DFT results

crystal & symmetry & theory & result \\
\hline
bcc niobium metal & - & vdW-DF-cx & volume of the unit cell (2 atoms) 35.22 Å³ \\
Sr$_{3}$Sc$_{2}$HfO$_{9}$ & P-3m1 & GGA-PBEsol & cell volume V 205.7 Å³; number of formula units Z 1 \\
V$_{2}$ZnCu & P4mm & r²SCAN & cell volume V (Z = 1) 52.37 Å³; volume per atom 13.09 Å³ \\
Pb$_{2}$S$_{3}$ & C2/c & PET-OMAD-S (machine-learned potential) & conventional cell volume 491.6 Å³; number of atoms in the cell 20 \\
Sr$_{2}$SiS$_{4}$ & P2$_{1}$ & r2SCAN+rVV10 & cell volume 338.1 Å³; number of formula units Z 2 \\
Ba$_{5}$CaSr$_{3}$Mg$_{3}$ & Cmm2 & SG4 & cell volume (Z = 2) 1121 Å³ \\
LiLuS2 & R-3m & HSE06 & unit cell volume (hexagonal axes, Z = 3) 233.5 Å³ \\
Sr2Pb4Te5S & C2/m & GGA-PBEsol & unit cell volume (24 atoms) 791.3 Å³ \\
YCuTe$_{2}$ & P3m1 & r2SCAN+rVV10 & volume of the unit cell (4 atoms) 110.9 Å³; volume per atom 27.72 Å³ \\
Pb5SSe4 & I4/m & GGA-PBEsol & volume of the conventional unit cell 557.7 Å³; number of formula units Z 2 \\
RhPt & I4$_{1}$/amd & r²SCAN & unit cell volume (Z = 4) 116.0 Å³ \\
SrNi4Ge2 & I4/mcm & GGA-PBE & conventional cell volume (28 atoms) 423.6 Å³ \\
Rb$_{2}$AuBr$_{5}$ & I4mm & r2SCAN+rVV10 & unit cell volume 548.2 Å³; number of formula units Z 2 \\
B$_{3}$AlNAs$_{3}$ & P3m1 & HSE06 & unit cell volume 108.9 Å³; number of atoms in the cell 8 \\
Cd2Bi & P-6m2 & GGA-PBE & unit cell volume (Z = 1) 82.73 Å³ \\
Zn$_{6}$Te$_{5}$Se & P31m & GGA-PBEsol & conventional cell volume 324.0 Å³; number of atoms in the cell 12; volume per atom 27.00 Å³ \\
Cs5GdSe4 & Pmmn & GGA-PBE & volume of the conventional unit cell (20 atoms) 1027 Å³; volume per atom 51.37 Å³ \\
Gd2Si2O7 & P21/c & r²SCAN & volume of the conventional unit cell 521.8 Å³; number of formula units Z 4 \\
CsBH4 & F-43m & r2SCAN+rVV10 & volume of the conventional unit cell 380.6 Å³; number of atoms in the cell 24 \\
AgCd2AlS4 & I-42m & HSE06 & unit-cell volume 374.6 Å³; number of formula units Z 2 \\
K$_{2}$P$_{4}$O$_{11}$ & C2 & r²SCAN & conventional cell volume 562.4 Å³; number of formula units Z 2; volume per atom 16.54 Å³ \\
Ge2BiGaSe5 & P3m1 & rev-vdW-DF2 & unit cell volume (9 atoms) 219.5 Å³ \\
Ti$_{6}$NiC$_{4}$ & C2/m & r²SCAN & unit cell volume 269.5 Å³; number of formula units Z 2 \\
Zr$_{3}$Nb$_{3}$C$_{2}$N$_{4}$ & P4mm & PET-MAD-S 1.6 (machine-learned potential) & conventional cell volume (Z = 1) 140.9 Å³ \\
TiCoSi & P-62m & SevenNet-0 (machine-learned potential) & unit cell volume (Z = 3) 116.9 Å³ \\
TiMg & P4/nmm & GGA-PBEsol & unit cell volume 76.14 Å³; number of formula units Z 2; volume per atom 19.03 Å³ \\
LuZr$_{2}$Ti$_{3}$CuTe$_{2}$ & Amm2 & r2SCAN+rVV10 & unit cell volume 355.5 Å³; number of atoms in the cell 18 \\
Na$_{2}$MgSnSi$_{4}$O$_{12}$ & C2 & r²SCAN & volume of the unit cell (Z = 2) 442.0 Å³ \\
V2CrTa3C6 & P-6 & LDA & volume of the conventional unit cell 125.5 Å³; number of atoms in the cell 12 \\
Pb5BeS3Se3 & P3m1 & PET-MAD-S 1.6 (machine-learned potential) & unit cell volume 389.7 Å³; number of atoms in the cell 12; volume per atom 32.48 Å³ \\
Cu$_{3}$In$_{4}$ & C2/m & SevenNet-0 (machine-learned potential) & unit cell volume 285.3 Å³; number of formula units Z 2 \\
ScMg2Ag8 & C2/m & r²SCAN & conventional cell volume 389.8 Å³; number of formula units Z 2; volume per atom 17.72 Å³ \\